First-principles data

[r²SCAN+rVV10] BiSrZr (P4/nmm): Zr–Bi nearest-neighbor distance = 3.14 Å, Sr–Bi nearest-neighbor distance = 3.32 Å